DFT results

| formula | space group | method | remark | total magnetic moment per atom [μB/atom] |
|---|---|---|---|---|
| Ca3Au4In7 | C2/m, No. 12 | r²SCAN | - | 0.00 |
| BaNiCr2O8 | R-3 | r²SCAN+U | - | 0.17 |
| Li2BaSe2 | I4/mmm, No. 139 | r²SCAN | - | 0.00 |
| YZrSb | I4/mmm, No. 139 | r²SCAN | the magnetic order is undecided | 0.13 |